Compound  Symmetry  Functional  Result
O6RuSr3  C2/m, #12  PET-OMat-S (machine-learned potential)  unit-cell volume (20 atoms) 300.6 Å³; volume per atom 15.03 Å³
InSbS3  P21/m  r2SCAN+rVV10  unit cell volume 266.2 Å³; number of atoms in the cell 10; volume per atom 26.62 Å³